Simulation summary

Formula	Symmetry	Functional	Share of the lattice thermal conductivity that is tunnelling between modes at 300 K by the Boltzmann equation in HSE06 [%]	Ratio of the best direction's lattice thermal conductivity to the worst's at 300 K by the Boltzmann equation in HSE06	Lattice thermal conductivity in HSE06 at 300 K in the worst direction [W/(m K)]	Mean width of the phonons, as a share of their frequency, at 300 K by the Boltzmann equation in HSE06 [%]	Mean lattice thermal conductivity at 300 K by the Boltzmann equation in HSE06 [W/(m K)]
monoclinic MgCu2SiSe2S2	C2, No. 5	Boltzmann equation in the hybrid HSE06	2.69	1.14	3.92	3.00	4.18